Computed values

MnCoP in P-62m by MACE-MPA-0 (machine-learned potential) -> volume of the unit cell 100.9 Å³, number of formula units Z 3, volume per atom 11.21 Å³
GaScMg$_3$O$_6$ in No. 160 by LDA -> volume of the unit cell (hexagonal axes) 368.3 Å³, number of atoms in the cell 33